Computed values

Formula  Space group  Case  Theory  Remark  Result
tetragonal LaMn2AlGaC  P4mm  -  DFT (r2SCAN)  -  average DOS within approximately ±0.2 eV of the Fermi level 0.380 states/eV per atom; spin polarisation of the electronic states near the Fermi level 36.97 %; largest atomic spin magnetic moment 2.935 μ_B
tetragonal Ti2SiC  P4/mmm  -  TPSS  -  average DOS within approximately ±0.2 eV of the Fermi level 0.193 states/eV per atom; average Fermi velocity 3.566 10⁵ m/s
W2C  P-31m  +1.6% uniaxial strain along [0001]  hybrid DFT (HSE06)  -  average DOS within approximately ±0.2 eV of the Fermi level 0.440 states/eV per atom
orthorhombic NbMoSe4  Cmm2  -  SCAN+rVV10  -  average DOS within approximately ±0.2 eV of the Fermi level 0.523 states/eV per atom
rhombohedral TiMo2Si2C5  R3m  -1% (0001) biaxial strain  DFT (r2SCAN)  -  average DOS within approximately ±0.2 eV of the Fermi level 0.415 states/eV per atom; strain energy 3.024 meV per atom; mean in-plane stress σ∥ (positive = tensile) -4.024 GPa
rhombohedral Ti2Nb3  R-3m  -  DFT (PBEsol)  -  average DOS within approximately ±0.2 eV of the Fermi level 1.536 states/eV per atom; isotropic shear modulus μ (Hill approximation) 38.15 GPa; modulus of elasticity (Hill average) 105.7 GPa; elastic constant C11 208.0 GPa; elastic constant C12 124.5 GPa; elastic constant C13 131.9 GPa
orthorhombic RuSi (ruthenium monosilicide)  Immm  -  hybrid DFT (HSE06)  -  average DOS within approximately ±0.2 eV of the Fermi level 0.281 states/eV per atom; average Fermi velocity 6.129 10⁵ m/s
tetragonal AgAl  P4/nmm  (100) facet, 7.1 Å thick film  DFT (PBEsol)  doubtful  average DOS within approximately ±0.2 eV of the Fermi level 0.385 states/eV per atom
hexagonal TiPdGe  P-62m  -  MS-PBEl  -  average DOS within approximately ±0.2 eV of the Fermi level 0.527 states/eV per atom
Hf2ZrTaN4  Pmm2  -  DFT (r2SCAN)  -  average DOS within approximately ±0.2 eV of the Fermi level 0.344 states/eV per atom
rhombohedral CaScTeSe  R3m  cell parameters taken from CaYTeSe  DFT (r2SCAN)  -  average DOS within approximately ±0.2 eV of the Fermi level 0.614 states/eV per atom; average Fermi velocity 3.631 10⁵ m/s; intraband plasma frequency ωp (isotropic average) 3.185 eV; intraband plasma energy for polarisation parallel to the basal plane 3.507 eV; c-axis Drude plasma frequency 2.416 eV; direction-averaged ρλ 20.72 10⁻¹⁶ Ω m²
half-Heusler MgCuSb  -  -  DFT (PBEsol)  -  average DOS within approximately ±0.2 eV of the Fermi level 0.146 states/eV per atom
hexagonal Zr3Ti3Sn2Si  P-62m  -  HISS  -  average DOS within approximately ±0.2 eV of the Fermi level 0.247 states/eV per atom
tetragonal PtAgCu2  P4mm  -  DFT (PBEsol)  -  average DOS within approximately ±0.2 eV of the Fermi level 0.348 states/eV per atom; average Fermi velocity 8.007 10⁵ m/s; isotropic shear modulus μ (Hill approximation) 49.88 GPa; modulus of elasticity (Hill average) 136.8 GPa; elastic constant C11 250.1 GPa; elastic constant C12 124.5 GPa
Ti2ZrSe4Te2  P-3m1  on the lattice of Hf2ZrSe4Te2  r2SCAN+D3(BJ)  -  average DOS within approximately ±0.2 eV of the Fermi level 0.271 states/eV per atom
orthorhombic ruthenium diboride  -  -  SG4  -  average DOS within approximately ±0.2 eV of the Fermi level 0.220 states/eV per atom
cubic Ta7Co  Im-3m  cell parameters taken from V7Co  hybrid DFT (HSE06)  -  average DOS within approximately ±0.2 eV of the Fermi level 0.506 states/eV per atom; spin polarisation of the electronic states near the Fermi level 11.20 %; largest atomic spin magnetic moment 1.248 μ_B
RhCu5  R32  -  DFT (r2SCAN)  -  average DOS within approximately ±0.2 eV of the Fermi level 0.430 states/eV per atom
tetragonal YCuBi2  P4/nmm  -  BLYP  doubtful  average DOS within approximately ±0.2 eV of the Fermi level 0.334 states/eV per atom
WCu  Pmmn  -  WC  -  average DOS within approximately ±0.2 eV of the Fermi level 0.449 states/eV per atom; average Fermi velocity 5.089 10⁵ m/s
TiCu2Al  Fm-3m  +3% uniaxial strain along [110]  DFT (r2SCAN)  -  average DOS within approximately ±0.2 eV of the Fermi level 0.407 states/eV per atom; average Fermi velocity 5.145 10⁵ m/s; strain energy 6.038 meV per atom; uniaxial stress (tension positive) 5.328 GPa
CaAuGa6  P4/mmm  +3% biaxial strain in the (001) plane  MS-PBEl  doubtful: the k-mesh, or the interpolation on it, may be too coarse  average DOS within approximately ±0.2 eV of the Fermi level 0.307 states/eV per atom
trigonal CoNi2CuSn4  P3m1  [0001], [11-20] shear strain component = +1.12%  hybrid DFT (HSE06)  -  average DOS within approximately ±0.2 eV of the Fermi level 0.418 states/eV per atom; strain energy 0.513 meV per atom; shearing stress 0.843 GPa
rhombohedral PtAg6  R-3m  P = 10 GPa  OFR2  -  average DOS within approximately ±0.2 eV of the Fermi level 0.262 states/eV per atom
rhombohedral SiGe8C  R3m  -  DFT (PBEsol)  doubtful: the k-mesh, or the interpolation on it, may be too coarse  average DOS within approximately ±0.2 eV of the Fermi level 0.071 states/eV per atom
tetragonal Ba2OsAs2  I4/mmm  -  DFT (PBEsol)  -  average DOS within approximately ±0.2 eV of the Fermi level 0.503 states/eV per atom; spin polarisation of the electronic states near the Fermi level -35.15 %; largest atomic spin magnetic moment 0.285 μ_B
LaYPd4Al2  P-6m2  -  hybrid DFT (HSE06)  -  average DOS within approximately ±0.2 eV of the Fermi level 0.426 states/eV per atom
Co2NiAl  Fm-3m  -  SCAN  -  average DOS within approximately ±0.2 eV of the Fermi level 0.325 states/eV per atom; average Fermi velocity 5.072 10⁵ m/s; spin polarisation of the electronic states near the Fermi level 20.94 %; largest atomic spin magnetic moment 1.243 μ_B
rhombohedral AuIn2Bi  R3m  cell parameters taken from AgIn2Bi  hybrid DFT (HSE06)  -  average DOS within approximately ±0.2 eV of the Fermi level 0.309 states/eV per atom; average Fermi velocity 11.17 10⁵ m/s
rhombohedral NiSnBi  R-3m  (11-20) facet, 4.2 Å thick film  DFT (r2SCAN)  doubtful  average DOS within approximately ±0.2 eV of the Fermi level 0.255 states/eV per atom
B20 PtAl  P213  -  HISS  -  average DOS within approximately ±0.2 eV of the Fermi level 0.153 states/eV per atom
tetragonal TeO2Br2  P4/mmm  -  DFT (r2SCAN)  -  average DOS within approximately ±0.2 eV of the Fermi level 0.536 states/eV per atom